Computed values

## Zr-Ti-Pd compound ZrTi2Pd (space group No. 123)
MS-B86bl results
volume of the conventional unit cell: 71.01 Å³
number of formula units Z: 1

## Mg2Cr2S5 (magnesium chromium sulfide) (space group No. 12)
r²SCAN+rVV10 results
unit cell volume: 2566 Å³
number of atoms in the cell: 144